First-principles data

r2SCAN+rVV10 with HSE06 band edges gives ZnO(11-20)/CaO(100), fit 2 a valence offset (film less substrate) of -0.555 eV and a conduction offset (film less substrate) of -3.35 eV.
r2SCAN+rVV10 with HSE06 band edges gives SrO$_2$(001)/MgF$_2$(100) a valence offset (film less substrate) of 5.69 eV and a conduction offset (film less substrate) of 0.76 eV.
r2SCAN+rVV10 with HSE06 band edges gives SrHBr(001)/monoclinic Ga$_2$O$_3$(100) a valence offset (film less substrate) of 0.896 eV and a conduction offset (film less substrate) of 1.50 eV.
r2SCAN+rVV10 with HSE06 band edges gives Ca$_2$V$_2$O$_7$(001)/WSe$_2$(0001) a valence offset (film less substrate) of -2.60 eV and a conduction offset (film less substrate) of 0.498 eV.
r2SCAN+rVV10 with HSE06 band edges gives K$_2$MgH$_4$(001)/CaHI(001) a valence offset (film less substrate) of 2.40 eV and a conduction offset (film less substrate) of 3.09 eV.
r2SCAN+rVV10 with HSE06 band edges predicts that Rb$_2$PtS$_2$(011)/CuAlS$_2$(101), fit 2 has a valence offset (film less substrate) of 0.747 eV and a conduction offset (film less substrate) of 0.0221 eV.
r2SCAN+rVV10 with HSE06 band edges predicts that ScF$_3$(110)/InGaO$_3$(11-20) has a valence offset (film less substrate) of -2.70 eV and a conduction offset (film less substrate) of 2.79 eV.
r2SCAN+rVV10 with HSE06 band edges gives ScAlO$_3$(100)/ZnSe(110) a valence offset (film less substrate) of -2.80 eV and a conduction offset (film less substrate) of 1.39 eV.
r2SCAN+rVV10 with HSE06 band edges gives SrMg$_2$As$_2$(0001)/YOF(0001), fit 3 a valence offset (film less substrate) of 4.56 eV and a conduction offset (film less substrate) of -0.245 eV.
r2SCAN+rVV10 with HSE06 band edges gives BiOCl(001)/AuBr(001) a valence offset (film less substrate) of -2.36 eV and a conduction offset (film less substrate) of -1.50 eV.
r2SCAN+rVV10 with HSE06 band edges gives Bi$_2$Ti$_4$O$_{11}$(201)/SnSe$_2$(0001) a valence offset (film less substrate) of -1.27 eV and a conduction offset (film less substrate) of 1.02 eV.
r2SCAN+rVV10 gives InGaP$_2$(100) [zincblende (110)]/Si(110), fit 3 (remark: not checked against measurements) a valence offset (film less substrate) of -0.17 eV and a conduction offset (film less substrate) of 0.47 eV.
r2SCAN+rVV10 with HSE06 band edges predicts that F-43m InP(110) on F-43m AlSb(110) has a valence offset (film less substrate) of -0.69 eV.
r2SCAN+rVV10 with HSE06 band edges gives AlInN$_2$(010) [wurtzite (10-10)]/SrWO$_4$(101) a valence offset (film less substrate) of 2.17 eV and a conduction offset (film less substrate) of -1.26 eV.
r2SCAN+rVV10 with HSE06 band edges predicts that P63/mmc WSe2(0001) on P4/nmm LaOF(001) has a valence offset (film less substrate) of 1.69 eV and a conduction offset (film less substrate) of -3.28 eV.
r2SCAN+rVV10 with HSE06 band edges predicts that SiGe(110)/Cu$_2$GeSe$_3$(010) has a valence offset (film less substrate) of 0.08 eV and a conduction offset (film less substrate) of 0.61 eV.
r2SCAN+rVV10 with HSE06 band edges gives Sr$_3$V$_2$O$_8$(0001)/WSe$_2$(0001) a valence offset (film less substrate) of -0.784 eV and a conduction offset (film less substrate) of 3.03 eV.
r2SCAN+rVV10 with HSE06 band edges gives As$_2$O$_5$(100)/ZnTe(100) a valence offset (film less substrate) of -3.55 eV and a conduction offset (film less substrate) of -1.79 eV.
r2SCAN+rVV10 with HSE06 band edges predicts that CaHBr(001)/Cu$_2$GeSe$_3$(010) has a valence offset (film less substrate) of -2.12 eV and a conduction offset (film less substrate) of 2.55 eV.
r2SCAN+rVV10 with HSE06 band edges gives Sr$_2$B$_2$O$_5$(101)/ScAlO$_3$(001) a valence offset (film less substrate) of -0.602 eV and a conduction offset (film less substrate) of -0.970 eV.
HSE predicts that InGaAs$_2$(100) [zincblende (110)]/AgInSe$_2$(110) (remark: not checked against measurements) has a valence offset (film less substrate) of 0.56 eV and a conduction offset (film less substrate) of 0.26 eV.
r2SCAN+rVV10 with HSE06 band edges gives CdGeAs$_2$(101)/MgF$_2$(110) a valence offset (film less substrate) of 6.45 eV and a conduction offset (film less substrate) of -2.72 eV.
r2SCAN+rVV10 predicts that AgAlS$_2$(101)/ZnSiAs$_2$(101) (remark: this method missed its lab check) has a valence offset (film less substrate) of -0.69 eV.
r2SCAN+rVV10 with HSE06 band edges predicts that LiCl(100)/RbLaO$_2$(10-14) has a valence offset (film less substrate) of -2.83 eV and a conduction offset (film less substrate) of 0.315 eV.
r2SCAN+rVV10 with HSE06 band edges gives AlNbO₄(110) [C2/m] deposited on Cu₂ZnGeS₄(110) [I4̄2m] a valence offset (film less substrate) of -2.31 eV and a conduction offset (film less substrate) of 1.15 eV.
r2SCAN+rVV10 with HSE06 band edges gives AuI(001)/CuInSe$_2$(110) a valence offset (film less substrate) of 0.236 eV and a conduction offset (film less substrate) of 1.60 eV.
r2SCAN+rVV10 with HSE06 band edges gives hexagonal MoTe$_2$(0001)/ZnO$_2$H$_2$(010) a valence offset (film less substrate) of 2.20 eV and a conduction offset (film less substrate) of -1.51 eV.
r2SCAN+rVV10 with HSE06 band edges predicts that P63/mmc Na3Sb(10-11) on Pnna GeAsSe(001) has a valence offset (film less substrate) of 1.49 eV and a conduction offset (film less substrate) of 0.105 eV.
r2SCAN+rVV10 with HSE06 band edges gives NaCl(100)/SrTiO$_3$(100) a valence offset (film less substrate) of -0.109 eV and a conduction offset (film less substrate) of 3.24 eV.
r2SCAN+rVV10 with HSE06 band edges predicts that ScPtSb(110)/SnO$_2$(110) has a valence offset (film less substrate) of 3.62 eV and a conduction offset (film less substrate) of 1.54 eV.
r2SCAN+rVV10 with HSE06 band edges gives WS$_2$(0001)/TlBiS$_2$(0001) a valence offset (film less substrate) of -0.97 eV.
r2SCAN+rVV10 with HSE06 band edges gives Pnma BiF3(010) on F-43m GaN(100) a valence offset (film less substrate) of -1.72 eV.